DFT results

## monoclinic Ag4AuSn (C2)
r2SCAN results
unit-cell volume: 219.1 Å³
number of formula units Z: 2

## triclinic GaGeBr5 (P-1)
r2SCAN+D4 results
volume of the conventional unit cell (14 atoms): 452.2 Å³

## tetragonal Ga4PBi2Sb (P-42m)
PET-OMat-S (machine-learned potential) results
unit cell volume: 233.9 Å³
number of atoms in the cell: 8

## CaI2 (Pbcn)
r2SCAN results
unit cell volume: 498.7 Å³
number of formula units Z: 4
volume per atom: 41.56 Å³